First-principles data

When glassy Si0.68Al0.32O0.439N0.934 is calculated with r2SCAN meta-GGA (remark: a learned potential made the glass), the static dielectric constant ε_0 is 7.984. We ran HSE06 hybrid DFT on a (010)-oriented surface of BaCuSn in #12 (8.7 Å thin film) and found that its work function is 3.3 eV. We ran r2SCAN meta-GGA on Gd3ONTe2 in Pnma and found that its elastic constant C44 is 31.9 GPa, its elastic constant C55 is 34.1 GPa and its elastic constant C66 is 19.0 GPa. Measurements on B2O3 (P3121) find a band gap of 9.0 eV (α, hexagonal). We ran HSE06@PBE on α-boron oxide in #152 and found that its calculated maximum gap around the Fermi energy is 8.534 eV and its calculated energy gap between occupied and unoccupied states is 8.534 eV. We ran r2SCAN meta-GGA on BiMg2InO6 in #146 and found that its bandgap at 300 K computed with the r²SCAN functional is 1.23 eV. When NaPuCl5 in C2/c is calculated with r²SCAN+rVV10 shifted to the HSE06 gap, the refractive index for 589 nm light polarised at an angle of 35° to the a-axis is 1.94, the refractive index for 589 nm light polarised parallel to the b-axis is 1.94 and the n at 589 nm along the indicatrix axis 31° from the crystallographic c axis is 2.04. We ran r2SCAN meta-GGA on Ti2CoNi3ZnGa in #160 and found that its bulk modulus K is 176 GPa. When TiPd4Au2 in C2/m is calculated with r2SCAN meta-GGA, the plasma energy ħω_p is 3.76 eV, the rms band velocity at the Fermi level is 3.68 ×10⁵ m/s, the electrical resistivity times electron MFP is 13.9 ×10⁻¹⁶ Ω m², the minimum plasma energy ħω_p is 3.43 eV, the maximum plasma energy ħω_p is 4.25 eV and the product of resistivity and electron mean free path along the most favourable axis is 12.4 ×10⁻¹⁶ Ω m². We ran r2SCAN meta-GGA on Ru2AlGe in Pmma and found that its density of states at the Fermi level is 0.49 per eV per atom. When SrCrSeO6 in #5 is calculated with HSE06 hybrid DFT, the calculated E_g^dir is 2.88 eV. We ran r²SCAN with HSE06 band edges on an arsenic-on-aluminum antisite defect in Ga7AlAs8 in #216 (remark: further charges may be stable) and found that its zero-phonon line energy E_ZPL for capture of a hole by the defect with charge 0 is 0.83 eV, its structural relaxation energy after a defect of charge 0 captures a hole is 0.15 eV, its average vibrational quantum for hole capture by a center of charge 0 is 23 meV, its lower limit of the Huang-Rhys parameter for hole capture at q = 0 is 6.4, its ΔE_b (classical, nonradiative hole capture, q = 0) is 0.80 eV and its emission maximum assuming radiative hole capture by a center of charge 0 is 0.69 eV. We ran r²SCAN with HSE06 band edges on a selenium atom occupying a phosphorus lattice site in SrP3 in #12 (Wyckoff position 8j (0.15, 0.25, 0.99)) and found that its no. of unpaired e⁻ (charge +1) is 0.00, its no. of unpaired e⁻ (charge 0) is 1 and its no. of unpaired e⁻ (charge -1) is 0.00. When Ba3SrY2Sb2O12 in R3 is calculated with r2SCAN meta-GGA, the shear modulus is 66.4 GPa, the elastic modulus (E) is 172 GPa, the lateral contraction ratio ν is 0.30, the D_calc is 6.25 g cm⁻³, the bulk modulus is 142 GPa and the elastic anisotropy (universal index) is 0.10. When HfNbAs2Te2 in #44 is calculated with r2SCAN meta-GGA, the plasma energy ħω_p is 3.65 eV, the rms band velocity at the Fermi level is 5.30 ×10⁵ m/s, the electrical resistivity times electron MFP is 23.0 ×10⁻¹⁶ Ω m², the minimum plasma energy ħω_p is 2.27 eV, the maximum plasma energy ħω_p is 5.26 eV and the product of resistivity and electron mean free path along the most favourable axis is 13.8 ×10⁻¹⁶ Ω m². When RbSnP in R3m is calculated with PET-MAD-S 1.6 (machine-learned potential), the C44 is 25.37 GPa, the ν_H is 0.196, the longitudinal wave velocity of the polycrystalline aggregate is 4.023 km s⁻¹, the polycrystalline transverse sound velocity is 2.473 km s⁻¹ and the Debye temperature from elastic constants is 257.4 K. When C6H8B2Te4 in #2 is calculated with r²SCAN+rVV10, the electron band mass is 1.73 mₑ. We ran DFT-LDA on LiScAuAl in F-43m and found that its directional harmonic mean hole mass ⟨1/m_h*⟩⁻¹ is 0.440 mₑ. When NaPb2MoF8 in #10 is calculated with r²SCAN+U, the nearest-neighbour bond length d(Mo–F) is 2.06 Å, the nearest-neighbour bond length d(Na–F) is 2.23 Å and the nearest-neighbour bond length d(Pb–F) is 2.38 Å. We ran HSE06 hybrid DFT on AgIn2PS2 in I-4m2 and found that its calculated energy band gap is 1.2 eV. We ran r2SCAN meta-GGA on Ru3Al2B2 in Cmmm and found that its plasma frequency is 4.0 eV, its v_F,rms is 0.44 ×10⁶ m/s, its ħω_ln is 15 meV, its coupling-weighted RMS phonon energy is 23 meV, its EPC constant λ × second moment of the phonon energy ⟨ω²⟩ is 510 meV² and its phonon energy at 50% of the integrated e-ph coupling strength λ is 14 meV. When Rb3PrO3 in #74 is calculated with r2SCAN meta-GGA (remark: 4f levels left out), the calculated E_g^dir is 1.65 eV. We ran r2SCAN meta-GGA on Sc5S7 in #12 and found that its density of states at the Fermi level is 0.17 per eV per atom. Experimentally, LaGeBO5 (phase not stated) has a refractive index of 1.8504 (single crystal, at 404.7 nm, in the basal plane, 296 K, undoped). We ran HSE06 hybrid DFT on stillwellite-type lanthanum borogermanate in #144 and found that its high-frequency dielectric constant ε_∞ is 3.29, its n is 1.81, its linear birefringence is 0.035, its reflectance R (hν < E_g) is 0.084 and its α_el is 10.1 Å³ per formula unit. We ran r2SCAN meta-GGA on TaFeRhZn in #216 and found that its real part of the dielectric function at 633 nm is 8.1 and its imaginary part of the relative permittivity at 633 nm is 22. When VRuMn2 in P4/mmm is calculated with PET-OMat-S (machine-learned potential) (remark: not the ground state; without LO-TO splitting), the maximum zone-center phonon frequency (no LO-TO splitting) is 290 cm-1. When GaGeCl in #63 is calculated with r²SCAN+rVV10, the exfoliation energy normalised by in-plane area is 14.2 meV/Å^2, the energy per atom required to isolate a layer from the bulk is 38 meV/atom, the monolayer ionization potential is 4.95 eV, the electron affinity (EA) of a single layer is 4.12 eV and the single-layer thickness (outermost atoms, center to center) is 6.83 Å. When BiCrSe3 in #11 (temperature: 300 K) is calculated with r²SCAN+rVV10, the median mean free path (MFP) of heat-conducting phonons is 90 nm, the thermal-conductivity-weighted median phonon group velocity is 1.8 km s⁻¹ and the thermal-conductivity-weighted median phonon lifetime is 43 ps. When a scandium atom occupying a silicon lattice site in 3C-silicon carbide is calculated with r²SCAN with HSE06 band edges (remark: further charges may be stable), the emission bandwidth at 300 K for electron capture by a center of charge 0 is 0.42 eV. When RhPd2Pt6 in C2/m is calculated with r2SCAN meta-GGA, the elastic constant C11 is 364 GPa, the elastic constant C12 is 186 GPa, the elastic constant C13 is 168 GPa, the elastic constant C22 is 357 GPa, the elastic constant C23 is 171 GPa and the elastic constant C33 is 364 GPa. When Cs2CuBr7 in #139 is calculated with r²SCAN+rVV10, the mean atoms-in-molecules (AIM) basin volume for Cs is 40.4 Å^3, the mean atoms-in-molecules (AIM) basin volume for Cu is 11.5 Å^3 and the mean atoms-in-molecules (AIM) basin volume for Br is 35.1 Å^3. We ran revPBE on rhenium tetraboride in #194 and found that its orientation-averaged shear modulus G is 218 GPa, its Young's modulus of a randomly oriented polycrystal is 528 GPa, its isotropic Poisson's ratio is 0.209, its C11 is 554 GPa, its C12 is 120 GPa and its C13 is 118 GPa. We ran r2SCAN meta-GGA on LiCaSb in #62 and found that its reaction energy for Sb(s) loss is 3.30 eV per Sb atom.